Ca2Mg3Au2 (C2/m) was studied in r2SCAN meta-GGA, where its second-order elastic constant C46 equals -0.2 GPa.
Within r2SCAN+U, F6GaTi (P-1) is found to have a second-order elastic constant C24 of 26.3 GPa, a second-order elastic constant C25 of -6.4 GPa, a second-order elastic constant C26 of -6.3 GPa, a second-order elastic constant C34 of -0.4 GPa, a second-order elastic constant C35 of 1.7 GPa and a second-order elastic constant C36 of 0.1 GPa.
Within r2SCAN meta-GGA, BaGe2IrPt (I-4m2) is found to have a second-order elastic constant C11 of 164 GPa, a second-order elastic constant C12 of 64.4 GPa, a second-order elastic constant C13 of 52.7 GPa, a second-order elastic constant C33 of 82.5 GPa, a second-order elastic constant C44 of 37.1 GPa and a second-order elastic constant C66 of 75.3 GPa.
Ca3Ga4Ru4 (I-43m) was studied in r2SCAN meta-GGA, where its second-order elastic constant C11 equals 150 GPa, its second-order elastic constant C12 equals 72.5 GPa and its second-order elastic constant C44 equals 45.0 GPa.
BeHg2Te3 (Cmc21) was studied in r2SCAN+rVV10 and r2SCAN, where its second-order elastic constant C11 equals 76.0 GPa, its second-order elastic constant C12 equals 38.5 GPa, its second-order elastic constant C13 equals 27.7 GPa, its second-order elastic constant C22 equals 78.7 GPa, its second-order elastic constant C23 equals 28.5 GPa and its second-order elastic constant C33 equals 92.2 GPa.
Within r2SCAN+U, La5NiO16Re3 (P-1) is found to have a second-order elastic constant C24 of -4.2 GPa, a second-order elastic constant C25 of 7.5 GPa, a second-order elastic constant C26 of -6.0 GPa, a second-order elastic constant C34 of -4.5 GPa, a second-order elastic constant C35 of 2.6 GPa and a second-order elastic constant C36 of -13.9 GPa.
Within r2SCAN+rVV10, CrSeTe (P21/m) is found to have a second-order elastic constant C46 of -5.7 GPa.
Within r2SCAN+rVV10, cubic SnTe is found to have a second-order elastic constant C11 of 137 GPa, a second-order elastic constant C12 of 1.8 GPa and a second-order elastic constant C44 of 18.1 GPa. Experiment gives SnTe (Fm-3m) a C11 of 109.3 GPa (cubic, 293 K), a C12 of 7.5 GPa (298 K) and a C44 of 11.72 GPa (298 K).
Within r2SCAN+rVV10, Au2CuF8 (P-1) is found to have a second-order elastic constant C11 of 90.1 GPa, a second-order elastic constant C12 of 18.6 GPa, a second-order elastic constant C13 of 53.9 GPa, a second-order elastic constant C22 of 53.3 GPa, a second-order elastic constant C23 of 18.4 GPa and a second-order elastic constant C33 of 88.8 GPa.
In3Mg4Rh (P4/mmm) was studied in r2SCAN meta-GGA, where its second-order elastic constant C11 equals 98.5 GPa, its second-order elastic constant C12 equals 36.6 GPa, its second-order elastic constant C13 equals 50.6 GPa, its second-order elastic constant C33 equals 57.6 GPa, its second-order elastic constant C44 equals 18.4 GPa and its second-order elastic constant C66 equals 40.1 GPa.
Within r2SCAN meta-GGA, O6PtTeZn (P-31c) is found to have a second-order elastic constant C11 of 324 GPa, a second-order elastic constant C12 of 139 GPa, a second-order elastic constant C13 of 89.4 GPa, a second-order elastic constant C33 of 164 GPa, a second-order elastic constant C44 of 48.2 GPa and a second-order elastic constant C15 of -22.0 GPa.
Ir7La3Ni2 (R-3m) was studied in r2SCAN meta-GGA, where its second-order elastic constant C11 equals 293 GPa, its second-order elastic constant C12 equals 175 GPa, its second-order elastic constant C13 equals 132 GPa, its second-order elastic constant C33 equals 302 GPa, its second-order elastic constant C44 equals 60.3 GPa and its second-order elastic constant C14 equals 15.4 GPa.
Ag2F6Zn (P21/c) was studied in r2SCAN meta-GGA, where its second-order elastic constant C46 equals 1.3 GPa.
Within r2SCAN meta-GGA, K2NiP2 (Cmcm) is found to have a second-order elastic constant C11 of 52.9 GPa, a second-order elastic constant C12 of 15.6 GPa, a second-order elastic constant C13 of 7.7 GPa, a second-order elastic constant C22 of 35.3 GPa, a second-order elastic constant C23 of 26.7 GPa and a second-order elastic constant C33 of 59.5 GPa.
Within r2SCAN meta-GGA, Ba2BiNbO6 (C2/m) is found to have a second-order elastic constant C46 of -2.1 GPa.
F6Sn2Sr (C2/c) was studied in r2SCAN meta-GGA (remark: elastically unstable), where its second-order elastic constant C44 equals -1.5 GPa, its second-order elastic constant C55 equals 12.2 GPa, its second-order elastic constant C66 equals 26.4 GPa, its second-order elastic constant C15 equals -6.4 GPa, its second-order elastic constant C25 equals -3.6 GPa and its second-order elastic constant C35 equals -1.2 GPa.